Computed values

* GeO2 (100) (rutile type)–Fe (110) interface: r²SCAN+rVV10 (remark: the interface didn't stay intact) spacing 1.00 Å
* Nb10CuAg [Cmmm], superlattice period 2 + 2: GGA-PBEsol formation energy 0.08 eV per atom
* Y2AuZn [P4/mmm]: r2SCAN meta-GGA states at Fermi level with spin-orbit coupling 0.50 per eV per atom
* double perovskite Cs2NaSmCl6: r²SCAN+rVV10 and r²SCAN strongest Raman line 117 cm-1, strongest Raman line percent of area 80, strongest Raman line efficiency 120 ×10⁻⁹ per cm per sr, total Raman efficiency 150 ×10⁻⁹ per cm per sr, mean electronic permittivity 2.69
* V3Ru4Ge [R-3m]: r2SCAN meta-GGA theoretical band gap 0.00 eV
* amorphous 51.4Ta2O5–23.4Al2O3–12.1La2O3–13.1SiO2 (mol%): r²SCAN+rVV10 (remark: a learned potential made the glass) electronic dielectric constant 3.83, static dielectric constant 15.7
* Tl2HfSe3 [P21/m], vanadium substitutional on hafnium: r²SCAN+rVV10 with HSE06 band edges (remark: further charges may be stable) transition level above valence band (-1/-2) 0.43 eV, transition level below conduction band (-1/-2) 0.59 eV
* Fm-3m Pt(100) on Cmmm BiTi8O7(010): r²SCAN+rVV10 work of separation 3.99 J/m², shortest distance across 2.39 Å, contact potential 2.65 eV
* MoSbAs [Cmc21]: PET-MAD-S 1.6 (machine-learned potential) lowest optical phonon at the zone centre (negative if imaginary) 122.2 cm⁻¹
* Ir5Sn7 [I4mm]: PBEsol+SOC phonon-limited resistivity at 300 K 100.0 μΩ cm
* AgMn6(P3O10)(P2O7)2 [P21/m]: HSE06 hybrid DFT sizes of the largest moments within atomic spheres (Mn) 4.28 μB
* Sb6GaP4As3 [R3m], on the lattice of In6GaP4As3: r2SCAN meta-GGA density of states within about 0.4 eV of the Fermi level 0.467 states/eV per atom
* BiTeS [C2/m]: r²SCAN+SOC (remark: The undoped crystal's own electrons and holes change the coefficient by 10 μV/K or more up to 10²⁰ per cm³ at 300 K, up to 10²⁰ at 600 K and up to 10²¹ at 900 K, and the second set's often at heavier doping and lower temperature too. Those values, of which some even have their sign reversed, hang on the overlap, and on giving electrons and holes the same relaxation time. r2SCAN can close a real gap. HSE06 gives these bands no gap) undoped Seebeck coefficient (300 K) -77 μV/K, undoped Seebeck coefficient (600 K) -111 μV/K, undoped Seebeck coefficient (900 K) -116 μV/K
* Ti4GaC2P [P-6m2]: PET-OMat-S (machine-learned potential) formation energy -0.91 eV per atom
* demartinite (K2SiF6): r2SCAN meta-GGA electronic permittivity 1.91, ionic permittivity 3.62, refractive index 1.38, birefringence 0.007, reflectance below the gap 0.026, electronic polarisability 6.91 Å³ per formula unit; vs experiment: K2SiF6 (Fm-3m): refractive index = 1.339 (single crystal, at 589 nm, 298 K)
* dolomite-type BaSn(BO3)2: r2SCAN meta-GGA strongest infrared line 1239 cm-1, strongest infrared line's intensity 5769 km/mol, total infrared intensity 8237 km/mol, highest polar longitudinal frequency 1383 cm-1